Calculated properties

r2SCAN+rVV10 gives P4Se3S3 (space group Pmc2_1) a net magnetic moment of 0.00 μB/formula unit.

r2SCAN gives Ba24Cr7O48S (space group Cm) a magnetic moment per formula unit of 0.00 μB.

r2SCAN predicts that Pd2GdLaP2O2 (space group P4mm) has a net magnetisation per formula unit of 0.00 μ_B.

PBEsol+SOC gives Co2SrAs2 (space group I4/mmm) (remark: other calculations of this phase find no net moment) a magnetic moment of 1.16 μB/formula unit.

r2SCAN+rVV10 predicts that Rb10MnGa3Al6O20(OH)4 (space group P1) has a M_tot of 0.00 μB per formula unit.

r2SCAN+rVV10 predicts that NbCs2I5Br (space group I4mm) has a magnetic moment of 0.00 μB per formula unit.

r2SCAN predicts that CoPt6Pd5 (space group Cmmm) (remark: another spin order may be lower) has a total spin moment of 5.68 μB/formula unit.

r2SCAN predicts that WCo2Be (space group Fm-3m) has a net magnetic moment of 2.0 μB/formula unit.

r2SCAN+D4 predicts that Sb4PoTe2 (space group R-3m) has a magnetic moment per formula unit of 0.00 μB.

PBEsol predicts that CoPd (space group P-6m2) has a net magnetic moment of 2.17 μB/formula unit.

vdW-DF3-opt2 gives SnZrTe4 (space group Cmc2_1) a total magnetic moment of 0.00 μB per formula unit.

optB86b-vdW predicts that Ge5Te4Br2 (space group Cm) has a total magnetic moment per formula unit of 0.00 μB.

r2SCAN gives InYLi2O4 (space group Imm2) a net moment of 0.00 μB/formula unit.

r2SCAN+rVV10 predicts that TiFeAsSe2 (space group C2/m) has a magnetic moment of 0.00 μB per formula unit.

r2SCAN+rVV10 predicts that Cs2CdInOF5 (space group I4mm) has a magnetic moment of 0.00 μB per formula unit.

r2SCAN+U predicts that ZrNi2ZnO5 (space group P2_1/c) has a magnetic moment per formula unit of 0.00 μB.